First-principles data

CsLi3S2 (No. 164) by MS2 -> cell volume 196.0 Å³, number of formula units Z 1
HfNbSi2 (P4/mbm) by r2SCAN meta-GGA -> cell volume V (Z = 8) 521.6 Å³
NiPd2Sc3 (No. 164) by r2SCAN meta-GGA -> unit-cell volume 206.0 Å³, number of atoms in the cell 12
AgCsLuTe3 (No. 63) by r2SCAN+rVV10 -> volume of the conventional unit cell 821.5 Å³, number of atoms in the cell 24, volume per atom 34.23 Å³
In3Te2Se2 (C2/m) by rev-vdW-DF2 -> cell volume (Z = 2) 396.6 Å³
AuPt3 (No. 221) by PET-OMAD-S (machine-learned potential) -> unit-cell volume (4 atoms) 61.85 Å³
ZrPt8 (I4/mmm) by GFN1-xTB (tight binding) -> cell volume V 323.9 Å³, number of atoms in the cell 18, volume per atom 18.00 Å³
Fe3Ni2Cu (C2) by PET-OMat-S (machine-learned potential) -> conventional cell volume (12 atoms) 136.7 Å³